First-principles data

1. intermetallic Y2Cd (P63/mmc, no. 194): r2SCAN incompressibility 53 GPa
2. lanthanum rhodium tin arsenide (La2Rh4SnAs3) (P-4m2, no. 115): r2SCAN Sn 5s electron count per atom (filled states) 1.3, tin 5s band centre (filled states only, Fermi level at zero) -7.91 eV, Sn 5p electron count per atom (filled states) 2.5, tin 5p band centre (filled states only, Fermi level at zero) -3.57 eV, As 4s electron count per atom (filled states) 1.5, arsenic 4s band centre (filled states only, Fermi level at zero) -11.90 eV